First-principles data

Compound, Symmetry, Functional, Result
CoCaF6, No. 166, PET-OMat-S (machine-learned potential), "cell volume V (hexagonal axes, 24 atoms) 284.8 Å³"
Heusler GaNbNi2, -, r²SCAN, volume of the unit cell 209.4 Å³; number of formula units Z 4
CaZrO3, I4/mcm, GGA-PBEsol, volume of the conventional unit cell 259.1 Å³; number of formula units Z 4; volume per atom 12.95 Å³
In2AuPd, No. 164, r²SCAN, unit cell volume (Z = 1) 84.97 Å³; volume per atom 21.24 Å³
TiY5N6, No. 12, r²SCAN, conventional cell volume 327.1 Å³; number of atoms in the cell 24
ScGeTe, No. 129, r²SCAN, unit cell volume (6 atoms) 133.7 Å³
Mo2HfCN2, No. 156, GGA-PBEsol, unit-cell volume (6 atoms) 63.19 Å³; volume per atom 10.53 Å³
NiTaGe, No. 62, r²SCAN, volume of the unit cell 167.6 Å³; number of formula units Z 4; volume per atom 13.97 Å³
MgCs2Br3Cl, No. 71, r²SCAN, conventional cell volume (Z = 2) 495.3 Å³
SnNbTaC, No. 164, r²SCAN, cell volume V (Z = 2) 135.1 Å³
Cd2TeSe, No. 156, PET-OMAD-S+D3(BJ) (machine-learned potential), unit cell volume (4 atoms) 120.2 Å³
GeSi4C5, I-4m2, GFN1-xTB (tight binding), cell volume V 229.2 Å³; number of formula units Z 2
In7AlP8, No. 187, PBE+D3(BJ), cell volume V (16 atoms) 442.6 Å³
bismuth orthoborate (BiBO3), No. 160, r²SCAN, "volume of the unit cell (hexagonal axes, Z = 3) 185.2 Å³"
MnCs2O3, No. 64, PBE+U, unit cell volume (Z = 8) 1109 Å³; volume per atom 23.10 Å³
Al2La6ON, No. 225, r2SCAN+rVV10, unit cell volume (Z = 4) 1029 Å³
Sr5GeSb2, No. 62, r2SCAN+rVV10, conventional cell volume (Z = 4) 1136 Å³; volume per atom 35.51 Å³
InZr2C, No. 160, r²SCAN, cell volume (hexagonal axes) 220.9 Å³; number of atoms in the cell 12; volume per atom 18.41 Å³
Zn6Se5Te, P3m1, DFT-LDA, cell volume 270.5 Å³; number of formula units Z 1; volume per atom 22.55 Å³
In2CuAuTe4, No. 121, PET-OMat-S (machine-learned potential), unit cell volume (16 atoms) 524.2 Å³
MgZnSiO4, I212121, SevenNet-l3i5 (machine-learned potential), cell volume V 328.9 Å³; number of formula units Z 4; volume per atom 11.74 Å³
AlGa3N2Sb2, No. 35, GGA-PBEsol, cell volume V 294.5 Å³; number of atoms in the cell 16; volume per atom 18.41 Å³
Ga2ZnMgSr, No. 119, r2SCAN+D3(BJ)-ATM, cell volume V (10 atoms) 215.5 Å³
Ti4N3, No. 166, r²SCAN, volume of the unit cell (hexagonal axes) 225.5 Å³; number of formula units Z 3; volume per atom 10.74 Å³